- Be2B2O3 (I41/amd): r2SCAN volume of the conventional unit cell (Z = 4) 193.8 Å³
- Cs2LiInBr6 (Fm-3m): PBE unit cell volume 1365 Å³, number of atoms in the cell 40, volume per atom 34.12 Å³
- YPdAg4 (F-43m): BLYP unit-cell volume (24 atoms) 495.9 Å³
- Pd2ZnAl (Fm-3m): r2SCAN cell volume V (16 atoms) 224.6 Å³
- NbWMo2 (F-43m): PBEsol cell volume (Z = 4) 254.1 Å³
- Ti2MoS2Se4 (P3m1): rev-vdW-DF2 conventional cell volume 180.4 Å³, number of formula units Z 1
- cubic antiperovskite Na3OCl: MACE-MPA-0+D3(BJ) (machine-learned potential) unit cell volume 90.88 Å³, number of formula units Z 1
- CaZn2O3 (Pmmn): PBEsol volume of the conventional unit cell 136.7 Å³, number of atoms in the cell 12